Within PBEsol, Bi2ZnPdO6 (P21/c, No. 14) is found to have a ΔH_f of -1.07 eV atom⁻¹.

Within PBE, Yb3BiN (Pm-3m, No. 221) is found to have a crystallographic density D_x of 10.78 g/cm^3, an energy of cohesion of 3.57 eV atom⁻¹ and a DOS at the Fermi level of 0.93 per eV per atom.